DFT results

Cu2ZnGeTe2S2 [C2] was studied in r2SCAN+rVV10, where its magnetic moment per formula unit equals 0.00 μB.
Within PBEsol, CoNi [R-3m] is found to have a magnetic moment per formula unit of 2.21 μB.